Computed values

r²SCAN predicts that Pu2RuAg (space group P4/mmm) has a density of states at the Fermi level of 1.06 per eV per atom.